Cd3Hg3Be5ZnS12 [#157] by r²SCAN → unit cell volume 482.9 Å³, number of formula units Z 1
RbInO2 [R-3m] by SevenNet-0 (machine-learned potential) → unit cell volume (hexagonal axes, 12 atoms) 194.5 Å³